Calculated properties

Dy4S3 (space group R-3m)
functional: r²SCAN+rVV10
remark: 4f moments left out
total magnetic moment: 0.00 μB per formula unit

Y₂ScZrO₅N (space group P6̄m2)
functional: DFT (r2SCAN)
total magnetic moment per formula unit: 0.00 μB

Mn₄Fe₃CuAs₄ (space group Pm)
functional: DFT (r2SCAN)
total spin moment: 2.97 μB per formula unit

RbFeS2 (space group C2)
functional: DFT (r2SCAN)
total spin moment: 0.00 μB per formula unit

Zr₄CoRh₅Sn₄ (space group Pm)
functional: hybrid DFT (HSE06)
remark: another spin order may be lower
net magnetic moment: 2.00 μB per formula unit

Mn₂I₅Br (space group Pm)
functional: r²SCAN+U+rVV10
net moment per formula unit: 0.00 μB

Ca₃Al₃GeTaO₁₂ (space group Ia3̄)
functional: hybrid DFT (HSE06)
total magnetic moment: 0.00 μB/formula unit

ScHI₂ (space group P6₃/mmc)
functional: rev-vdW-DF2
net magnetic moment: 0.00 μB/formula unit